Calculated properties

Compound & Symmetry & Theory & Remark & Result \\
\hline
Ba2HfZrS6 & P-3m1 & PBEsol & - & conventional cell volume (10 atoms) 243.6 Å³ \\
tetragonal BaSrIrO₄ & I4mm, no. 107 & PBEsol & - & conventional cell volume (Z = 2) 200.6 Å³ \\
rhombohedral LaNiSi₂ & R3m, no. 160 & PBEsol & - & conventional cell volume (hexagonal axes) 219.1 Å³; number of formula units Z 3 \\
tetragonal Lu₂MnIr₄As₃ & P4̄m2, no. 115 & r2SCAN & not the ground state; doubtful & conventional cell volume (10 atoms) 172.4 Å³; volume per atom 17.24 Å³ \\
trigonal Hf₂AsON & P3m1, no. 156 & r2SCANh & - & conventional cell volume 72.70 Å³; number of formula units Z 1 \\
tetragonal RaAl₃Si & P4/nmm, no. 129 & r2SCAN & - & conventional cell volume 235.3 Å³; number of atoms in the cell 10 \\
rhombohedral InAl₂TiO₆ & R3̄, no. 148 & r2SCAN+U & - & conventional cell volume (hexagonal axes) 2858 Å³; number of atoms in the cell 240 \\
monoclinic Bi₄HgSe₇ & C2/m, no. 12 & r2SCAN+rVV10 & - & conventional cell volume 684.2 Å³; number of formula units Z 2 \\